DFT results

Heusler Ni2ZrGa (Fm-3m) by r2SCAN -> unit cell volume 222.9 Å³, number of atoms in the cell 16
Cu2ZrAs2 (P-3m1) by SG4 -> unit cell volume 83.43 Å³, number of formula units Z 1
HfZrSi$_2$O$_8$ (No. 47) by optB88-vdW -> unit cell volume 127.1 Å³, number of formula units Z 1
Ti4Fe3Ir (Im-3m) by r2SCAN -> unit cell volume 222.1 Å³, number of atoms in the cell 16
Al$_2$InB$_3$P$_3$Sb$_3$ (No. 157) by BEEF-vdW -> unit cell volume (12 atoms) 248.5 Å³, volume per atom 20.71 Å³
HfRuIn$_5$ (No. 123) by PET-OMat-S (machine-learned potential) -> unit cell volume (Z = 1) 154.8 Å³
NdCu₂Ge₂ (No. 139) by r2SCAN -> unit cell volume (10 atoms) 174.3 Å³
Lu$_2$Ge$_2$O$_7$ (No. 12) by r2SCAN -> unit cell volume 298.5 Å³, number of atoms in the cell 22, volume per atom 13.57 Å³
In3P2As (C2/m) by PBEsol -> unit cell volume (Z = 4) 635.9 Å³, volume per atom 26.50 Å³
Cs$_3$NaSe (No. 221) by r2SCAN+rVV10 -> unit cell volume (5 atoms) 344.9 Å³, volume per atom 68.98 Å³
RhIrCu$_2$B$_2$ (No. 9) by r2SCAN -> unit cell volume 276.0 Å³, number of atoms in the cell 24, volume per atom 11.50 Å³
In4PAs3 (Cm) by GFN1-xTB (tight binding) -> unit cell volume (16 atoms) 442.6 Å³
ZrI$_2$Br (No. 38) by HSE06 -> unit cell volume (16 atoms) 716.3 Å³, volume per atom 44.77 Å³
Lu$_7$Zr$_8$N$_{16}$ (No. 166) by PBEsol -> unit cell volume (hexagonal axes, 93 atoms) 1149 Å³
ZrFeNiSi2 (I-4m2) by HSE06 -> unit cell volume 133.4 Å³, number of atoms in the cell 10
MgLaAg (No. 189) by BEEF-vdW -> unit cell volume 242.8 Å³, number of atoms in the cell 9
Ni$_3$AgCuGa$_3$ (No. 25) by r2SCAN -> unit cell volume (Z = 1) 104.0 Å³, volume per atom 13.00 Å³
Ca$_3$Mg$_2$In$_3$ (No. 71) by r2SCAN -> unit cell volume (16 atoms) 422.5 Å³, volume per atom 26.41 Å³
Na$_6$AgAuO$_2$ (No. 187) by SevenNet-0 (machine-learned potential) -> unit cell volume 244.0 Å³, number of atoms in the cell 10, volume per atom 24.40 Å³
Mg$_2$AuIn (No. 225) by PBEsol -> unit cell volume (Z = 4) 310.2 Å³
Sc2MoN3 (P63/mmc) by r2SCAN -> unit cell volume (Z = 2) 128.2 Å³, volume per atom 10.68 Å³
YBe3As3 (R-3) by r2SCAN -> unit cell volume (hexagonal axes, 42 atoms) 752.6 Å³, volume per atom 17.92 Å³
Ag$_2$HgSiS$_4$ (No. 33) by r2SCAN -> unit cell volume 717.1 Å³, number of formula units Z 4, volume per atom 22.41 Å³
AlB3N4 (Pmm2) by rev-vdW-DF2 -> unit cell volume 154.2 Å³, number of formula units Z 2